Computed values

1. TiS3 (titanium sulfide) (Cmcm): r²SCAN+rVV10 energy above the hull (EAH) 5 meV atom⁻¹, energy of cohesion 4.69 eV per atom, crystal density 3.17 g cm⁻³; vs experiment: TiS3 (P21/m): density = 3.25 g/cm³ (x-ray)
2. Li2Tl2PuSe4 (lithium thallium plutonium selenide) (C2/m): r²SCAN+rVV10 energy above the hull (EAH) 28 meV atom⁻¹, energy of cohesion 3.65 eV per atom, crystal density 7.14 g cm⁻³, formation energy with SOC -1.128 eV per atom